Computed values

Y3Au (Pnma) by r²SCAN -> volume of the unit cell (16 atoms) 465.4 Å³, volume per atom 29.09 Å³
Ru3Rh (Pm-3m) by r²SCAN -> unit cell volume (4 atoms) 54.49 Å³
AlS (R-3m) by r2SCAN+rVV10 -> unit cell volume (hexagonal axes, Z = 6) 261.9 Å³
Ti2NbVSi4 (Pmmm) by PBEsol -> unit cell volume 113.2 Å³, number of formula units Z 1
TiPtSi (Pnma) by PBE -> volume of the conventional unit cell (12 atoms) 179.8 Å³, volume per atom 14.98 Å³
LaEu3Fe4C4 (I4mm) by r²SCAN -> cell volume 390.0 Å³, number of atoms in the cell 24
LaMn2Ge2 (I4/mmm) by r²SCAN -> unit-cell volume 197.7 Å³, number of atoms in the cell 10, volume per atom 19.77 Å³
BaSrHf2O6 (P4/mmm) by PBE -> volume of the unit cell (10 atoms) 145.6 Å³
Ba3LaC4 (I4/mmm) by r²SCAN -> volume of the unit cell 374.8 Å³, number of formula units Z 2
palladium monosilicide (PdSi) (F-43m) by r²SCAN -> cell volume (8 atoms) 158.5 Å³
CdZnSeTe (P3m1) by RPBE -> unit-cell volume 123.2 Å³, number of formula units Z 1
Hf5W3O19 (C2) by r²SCAN -> cell volume (108 atoms) 1298 Å³
MgVO2 (I41/amd) by r²SCAN -> cell volume (16 atoms) 153.9 Å³, volume per atom 9.620 Å³
ordered CrS1.5Se0.5 (P3m1) by r2SCAN+D3(BJ) -> volume of the conventional unit cell 101.3 Å³, number of atoms in the cell 6
Ba4Fe3V(SO4)8 (P-1) by r2SCAN+U -> volume of the conventional unit cell (Z = 1) 656.6 Å³
ordered Ga1.5Al0.5PN (Pm) by TM -> cell volume V (8 atoms) 121.5 Å³
MgIn2TiS6 (R3) by PBEsol -> volume of the unit cell (hexagonal axes, 30 atoms) 609.8 Å³
chalcopyrite copper gallium sulfide by HSE06+D3 -> unit-cell volume (16 atoms) 291.2 Å³
CdBrCl (Cm) by PET-MAD-S 1.6+D3(BJ) (machine-learned potential) -> unit cell volume 484.1 Å³, number of formula units Z 6
AgInSnTe4 (I-4) by PET-OMat-S (machine-learned potential) -> cell volume 505.5 Å³, number of atoms in the cell 14
Tl3YPu2Se6 (C2/m) by r2SCAN+rVV10 -> volume of the conventional unit cell (Z = 2) 706.6 Å³
TiWCo6 (P-6m2) by PBE -> volume of the conventional unit cell (Z = 1) 92.19 Å³
NiFe2 (Fm-3m) by PBEsol -> unit cell volume (Z = 4) 157.6 Å³
Zr6N5 (C2/m) by r²SCAN -> unit cell volume 289.7 Å³, number of atoms in the cell 22